Compound; Space group; Theory; Result
lithium iodide (LiI3); P-62m; r2SCAN+D4; "volume of the unit cell (Z = 1) 156.0 Å³; volume per atom 38.99 Å³"
Mn-Sn compound Mn3Sn; P63/mmc; DFT-PBEsol; "volume of the unit cell 106.0 Å³; number of atoms in the cell 8"
cobalt germanide (CoGe); Pnma; DFT-PBEsol; "volume of the unit cell 101.5 Å³; number of formula units Z 4; volume per atom 12.69 Å³"
In2PSb; I-42d; PET-OMat-S (machine-learned potential); "volume of the unit cell 497.1 Å³; number of formula units Z 4"